Calculated properties

When Cl6 In1 Se1 Tl1 [I-4] is calculated with DFT (PBEsol), the volume of the unit cell (Z = 2) is 462.1 Å³.
When Rh1 Si2 Y2 [P4/mbm] is calculated with r2SCAN meta-GGA, the volume of the unit cell (Z = 2) is 191.2 Å³.
We ran r2SCAN meta-GGA on Cd1 Hg4 Te5 [I-4] and found that its unit-cell volume is 709.2 Å³ and its number of formula units Z is 2.
When alpha-sodium aluminum dioxide is calculated with SevenNet-l3i5 (machine-learned potential), the volume of the conventional unit cell (hexagonal axes) is 117.2 Å³ and the number of atoms in the cell is 12.
We ran r2SCAN meta-GGA on Al3 Nb4 [I4/mmm] and found that its unit cell volume is 243.1 Å³ and its number of atoms in the cell is 14.
We ran SevenNet-l3i5 (machine-learned potential) on Sc3PbO [Pm-3m] and found that its volume of the conventional unit cell (Z = 1) is 91.08 Å³.
We ran rev-vdW-DF2 on Cl1 Mn2 P1 [P3m1] and found that its unit cell volume (Z = 1) is 80.07 Å³ and its volume per atom is 20.02 Å³.
When Ga1 Ge3 Mn4 [R3] is calculated with r2SCAN meta-GGA, the unit cell volume (hexagonal axes) is 347.0 Å³ and the number of formula units Z is 3.
We ran MACE-MPA-0 (machine-learned potential) on B1 Mg1 Na1 O3 [C2/c] and found that its unit-cell volume (Z = 4) is 249.2 Å³.
When Hg2 Mg1 S3 [Cc] is calculated with SCAN+rVV10, the cell volume V is 583.9 Å³ and the number of formula units Z is 4.
When K2PbBiSb [Ima2] is calculated with DFT (PBEsol), the unit-cell volume (20 atoms) is 831.3 Å³.
When Cu1 Ni1 Pt6 [I4/mmm] is calculated with r2SCAN meta-GGA, the conventional cell volume (Z = 2) is 228.3 Å³.
When Ga1 N2 Y1 [P3m1] is calculated with revPBE, the unit-cell volume (Z = 1) is 61.75 Å³.
We ran PET-OMat-S (machine-learned potential) on Al2 In1 Ni4 Y1 [C2/m] and found that its unit cell volume (16 atoms) is 252.2 Å³.
When aurous sulfate [C222] is calculated with DFT (PBE), the cell volume is 283.5 Å³ and the number of formula units Z is 2.
We ran DFT (PBEsol) on O6 Sn1 Sr2 Ta1 [P4/mmm] and found that its cell volume V (Z = 1) is 135.0 Å³.